Calculated properties

Crystal & Space group & Functional & Result \\
\hline
BiAuCa & F4̄3m & r2SCAN & volume of the unit cell (12 atoms) 329.4 Å³; volume per atom 27.45 Å³ \\
thortveitite-type magnesium pyrophosphate & - & HSE06 & volume of the unit cell (22 atoms) 235.3 Å³ \\
ZrTiNi2Ge2 & Pmn21 & r2SCAN & volume of the unit cell (12 atoms) 176.0 Å³; volume per atom 14.67 Å³ \\
Ta₂PbLi₂O₇ & I4/mmm & MACE-MPA-0 (machine-learned potential) & volume of the unit cell 298.9 Å³; number of atoms in the cell 24 \\
TiMgLi₂Se₄ & I4̄ & HSE06 & volume of the unit cell 398.8 Å³; number of formula units Z 2; volume per atom 24.92 Å³ \\
BaSrH3NO6 & P-6 & PBE+D3(BJ) & volume of the unit cell (Z = 1) 148.0 Å³; volume per atom 12.34 Å³ \\
Nb₂TaTi₃GeSi₂ & Amm2 & HSE06 & volume of the unit cell (18 atoms) 285.1 Å³ \\
GeSi₂N₄ & Pm & PET-MAD-S 1.6 (machine-learned potential) & volume of the unit cell (Z = 2) 154.2 Å³ \\
Ta2O5 & Cmmm & AM05 & volume of the unit cell (Z = 2) 192.7 Å³; volume per atom 13.77 Å³ \\
Hg₂MgS₃ & Cmc2₁ & PET-OMat-S (machine-learned potential) & volume of the unit cell 614.1 Å³; number of atoms in the cell 24 \\
LiSnN₃H₆ & P2₁/c & r2SCAN+rVV10 & volume of the unit cell 462.9 Å³; number of formula units Z 4 \\
Zr₂GeTe & P6₃/mmc & r2SCAN & volume of the unit cell (8 atoms) 189.5 Å³ \\
CdPt₂ & I4₁/amd & r2SCAN & volume of the unit cell 392.6 Å³; number of atoms in the cell 24 \\
PdZrSi₂ & Pmc2₁ & PET-MAD-S 1.6 (machine-learned potential) & volume of the unit cell (8 atoms) 131.2 Å³ \\
CaB₅C & P4mm & PBEsol & volume of the unit cell 66.01 Å³; number of formula units Z 1; volume per atom 9.430 Å³ \\
palmierite-type strontium phosphate & - & r2SCAN & volume of the unit cell (hexagonal axes) 498.8 Å³; number of formula units Z 3; volume per atom 12.79 Å³ \\
Ag₃BaGe & I4mm & r2SCAN & volume of the unit cell (Z = 2) 239.8 Å³; volume per atom 23.98 Å³ \\
Hg₃NF₃ & Pm3̄m & PET-MAD-S 1.6 (machine-learned potential) & volume of the unit cell 111.9 Å³; number of atoms in the cell 7 \\
La2Be2O5 & C2/c & r2SCAN & volume of the unit cell (Z = 4) 411.5 Å³ \\
RuLaSbO₆ & P312 & r2SCAN & volume of the unit cell (Z = 1) 124.8 Å³; volume per atom 13.86 Å³ \\
antifluorite lithium selenide & - & LDA & volume of the unit cell 203.9 Å³; number of atoms in the cell 12 \\
Al₃Mn₄ & I4/mmm & r2SCAN & volume of the unit cell 164.5 Å³; number of atoms in the cell 14 \\
Mo₂Nb₂O₁₁ & Cmm2 & r2SCAN+U & volume of the unit cell 426.6 Å³; number of formula units Z 2 \\
titanium dioxide-II & Pbcn & PBEsol & volume of the unit cell 121.9 Å³; number of atoms in the cell 12; volume per atom 10.15 Å³ \\
CdTe (cadmium telluride) & - & PW91 & volume of the unit cell (Z = 4) 286.1 Å³ \\
Al₃Cu₃Ru₄ & Cm & r2SCAN & volume of the unit cell (Z = 2) 261.6 Å³ \\
Sc2ZnAl & Fm-3m & r2SCAN & volume of the unit cell (Z = 4) 303.0 Å³ \\
Al₂Co₂Sc & I4/mmm & PBEsol & volume of the unit cell (10 atoms) 149.2 Å³ \\
Ir₃Ru₂ & C2/c & r2SCAN & volume of the unit cell (20 atoms) 278.6 Å³; volume per atom 13.93 Å³ \\
Th5CdAs4 & I4/m & r2SCAN+rVV10 & volume of the unit cell (20 atoms) 553.6 Å³ \\
C₂₇H₃₄N₆RuSi₃ & R3 & r2SCAN+rVV10 & volume of the unit cell (hexagonal axes, Z = 3) 2160 Å³ \\
Ti2HgO2 & P4mm & MACE-MPA-0 (machine-learned potential) & volume of the unit cell 95.08 Å³; number of formula units Z 1 \\